- triclinic C11H17Br2InN4OS (space group #2): r2SCAN+rVV10 average volume of nitrogen atoms by Bader partitioning 12.2 Å3, average volume of hydrogen atoms by Bader partitioning 6.2 Å3, average volume of indium atoms by Bader partitioning 14.3 Å3, average volume of carbon atoms by Bader partitioning 9.5 Å3, average volume of oxygen atoms by Bader partitioning 14.0 Å3, average volume of sulfur atoms by Bader partitioning 28.7 Å3
- monoclinic C2H12Fe2N2O10P2 (space group #14): r2SCAN+U+rVV10 average volume of nitrogen atoms by Bader partitioning 12.5 Å3, average volume of hydrogen atoms by Bader partitioning 3.5 Å3, average volume of iron atoms by Bader partitioning 7.5 Å3, average volume of carbon atoms by Bader partitioning 7.9 Å3, average volume of phosphorus atoms by Bader partitioning 2.8 Å3, average volume of oxygen atoms by Bader partitioning 14.8 Å3
- rhombohedral HfTe4Tl4 (space group #148): r2SCAN+rVV10 average volume of thallium atoms by Bader partitioning 30.0 Å3, average volume of hafnium atoms by Bader partitioning 15.3 Å3, average volume of tellurium atoms by Bader partitioning 39.4 Å3
- rhombohedral Mn3PdS6 (space group #148): r2SCAN average volume of manganese atoms by Bader partitioning 9.4 Å3, average volume of palladium atoms by Bader partitioning 15.8 Å3, average volume of sulfur atoms by Bader partitioning 22.6 Å3